Simulation summary

r2SCAN with spin–orbit coupling run on CuP3O8 [C2/m], electrons finished: highest power factor over relaxation time (with a coefficient of at least 100 microvolt per K, 300 K) = 3.6 ×10¹⁰ W/(m K² s), highest power factor over relaxation time (with a coefficient of at least 100 microvolt per K, 600 K) = 10 ×10¹⁰ W/(m K² s), highest power factor over relaxation time (with a coefficient of at least 100 microvolt per K, 900 K) = 26 ×10¹⁰ W/(m K² s)